Mg₃Mn₃Se₄Te₂ (P3m1) by GGA-PBEsol (remark: not the ground state) => unit cell volume 327.6 Å³, number of formula units Z 1
MoNi₃ (Pm3̄n) by MS1 => volume of the unit cell (8 atoms) 93.34 Å³, volume per atom 11.67 Å³
MnV₂O₅ (Cc) by r²SCAN+U => unit cell volume (Z = 4) 336.0 Å³
cubic TiS₂ (Fd3̄m) by r²SCAN-L => cell volume 935.3 Å³, number of atoms in the cell 48
Mg₈Ni₃Mn₂O₁₃ (P1̄) by r²SCAN+U => cell volume V 247.5 Å³, number of formula units Z 1
NiAs-type BaO (P63/mmc) by GGA-PBEsol => conventional cell volume (Z = 2) 80.88 Å³, volume per atom 20.22 Å³
SmAcBe₂O₅ (C2) by r2SCAN meta-GGA => unit cell volume 412.6 Å³, number of atoms in the cell 36
NbWSiP (Imm2) by HSE06 hybrid DFT => volume of the conventional unit cell 121.8 Å³, number of atoms in the cell 8, volume per atom 15.22 Å³
Sc₂B₃N₅ (C2) by r2SCAN meta-GGA => cell volume (Z = 2) 192.2 Å³
Mg₅ZnSe₃Te₃ (P3m1) by GGA-PBEsol => volume of the conventional unit cell (Z = 1) 345.4 Å³, volume per atom 28.78 Å³
Cs₃(CO₃)Cl (R3̄c) by r²SCAN+rVV10 => volume of the conventional unit cell (hexagonal axes) 1230 Å³, number of formula units Z 6
CdTiO₃ (R3c) by GGA-PBEsol => volume of the unit cell (hexagonal axes, Z = 6) 337.3 Å³
β-GaS (P6₃/mmc) by rev-vdW-DF2 => cell volume 175.8 Å³, number of atoms in the cell 8
orthorhombic EuCrO₃ by r²SCAN+U => unit cell volume 224.2 Å³, number of formula units Z 4
HfTiNi2 (P21/m) by r²SCAN+rVV10 => unit cell volume (8 atoms) 116.8 Å³
Pb₂SnTiO₆ (Pmm2) by SevenNet-0 (machine-learned potential) => unit cell volume 151.1 Å³, number of formula units Z 1, volume per atom 15.11 Å³
YNi₂P₂C (I4/mmm) by GGA-PBE => unit cell volume (12 atoms) 162.0 Å³, volume per atom 13.50 Å³
SrAu₃Sn (P4/nmm) by GGA-PBEsol => unit cell volume (Z = 2) 235.4 Å³
heazlewoodite (Ni₃S₂) by r2SCAN meta-GGA => unit cell volume (hexagonal axes, Z = 3) 197.0 Å³, volume per atom 13.13 Å³
Ge₃Si (P3m1) by DFT-LDA => conventional cell volume 169.3 Å³, number of formula units Z 2
In5N4P (R3m) by r²SCAN+D4 => conventional cell volume (hexagonal axes) 516.0 Å³, number of formula units Z 3
TaTi₂W₂Mo (Amm2) by GAM => conventional cell volume 197.5 Å³, number of atoms in the cell 12, volume per atom 16.46 Å³
CdSe (R3m) by Stillinger-Weber (force field) => unit cell volume (hexagonal axes, 24 atoms) 664.3 Å³
Sr₂PdPt₂ (C2/c) by r2SCAN meta-GGA => volume of the conventional unit cell (20 atoms) 462.8 Å³
Sr₃Ag₂Zn₂Sb₄ (P3̄m1) by GGA-PBEsol => unit cell volume 299.3 Å³, number of formula units Z 1
Nd₃Ag₄Sn₄ (Immm) by r2SCAN meta-GGA => unit cell volume (Z = 2) 535.0 Å³
VRuGe (P-3m1) by r2SCAN meta-GGA => volume of the unit cell (Z = 2) 81.84 Å³, volume per atom 13.64 Å³
Co₂NiAl₅ (I4mm) by r2SCAN meta-GGA => volume of the unit cell (Z = 2) 197.4 Å³
Ge₄AsTe₅ (Immm) by r²SCAN+rVV10 => unit cell volume (Z = 2) 517.0 Å³
Au₃Cu₃Sn₅In (P3m1) by MACE-MPA-0 (machine-learned potential) => cell volume V 259.1 Å³, number of atoms in the cell 12
Zr4GaSnC2 (P-6m2) by MS-B86bl => unit cell volume (Z = 1) 140.0 Å³, volume per atom 17.50 Å³
Sc₄InAl (P6̄m2) by SOGGA11 => unit cell volume 142.1 Å³, number of atoms in the cell 6, volume per atom 23.69 Å³